DFT results

Au$_2$In$_2$BiSb in No. 115, biaxial ε$_∥$ = +1%, (001) plane by DFT (PBEsol) => lowest Γ-point phonon frequency excluding acoustic modes (imaginary reported as negative) 41.90 cm⁻¹